DFT results

| formula | space group | theory | width of the hyperbolic region [eV] | interband ε_2 averaged over 800–2500 nm |
|---|---|---|---|---|
| Pd₃Zn₂Si | Cmmm, #65 | DFT (r2SCAN) | 0.00 | 24 |
| Ni₄Zn₃Si | P4/mmm, #123 | DFT (r2SCAN) | 0.00 | 36 |
| SrRhV2O8 | P-3m1 | DFT (r2SCAN) | 0.31 | 1.6 |
| ordered MgIn₀.₅Ga₀.₅ | P4/mmm, #123 | DFT (r2SCAN) | 0.05 | 21 |
| Ca₂RhPd | P4/mmm, #123 | DFT (r2SCAN) | 0.00 | 27 |
| Y₆Rh₂Ga | Immm, #71 | DFT (r2SCAN) | 0.00 | 36 |
| Th₂CuAuAl₆ | P4mm, #99 | DFT (r2SCAN) | 0.00 | 45 |
| YCu6Si2 | P4/mmm | DFT (r2SCAN) | 0.00 | 33 |
| Ca3Au2Ga7 | R-3m | DFT (r2SCAN) | 0.00 | 46 |
| SrCuAl | P4/nmm, #129 | DFT (r2SCAN) | 0.00 | 19 |
| monoclinic Nb6C5 | C2/m | DFT (r2SCAN) | 0.00 | 44 |
| Au₄In₂Sn | R3̄m, #166 | DFT (r2SCAN) | 0.00 | 71 |
| Sr₂NiPdIn₄ | Amm2, #38 | DFT (r2SCAN) | 0.00 | 31 |
| NiZn₈ | I4/mmm, #139 | DFT (r2SCAN) | 0.00 | 44 |
| HgSn₃SbAs | P2₁/m, #11 | r2SCAN+rVV10 | 0.00 | 81 |
| BaPd₄In₄ | I4/m, #87 | DFT (r2SCAN) | 0.00 | 28 |
| Ca6Au5Sb | Immm | DFT (r2SCAN) | 0.00 | 26 |
| BaRhZn3 | C2/m | DFT (r2SCAN) | 0.00 | 35 |
| SrCu5Si2 | Immm | DFT (r2SCAN) | 0.00 | 23 |
| FeNi₉Ga₂ | P4/mmm, #123 | DFT (r2SCAN) | 0.00 | 59 |
| Ni₁₃Ga₉ | C2/m, #12 | DFT (r2SCAN) | 0.00 | 51 |
| LaPdCuGe₂ | P4/nmm, #129 | DFT (r2SCAN) | 0.00 | 25 |
| Y₅MgAg₆ | Immm, #71 | DFT (r2SCAN) | 0.00 | 30 |
| Hf₃Rh₂Ir | P3̄m1, #164 | DFT (r2SCAN) | 0.00 | 32 |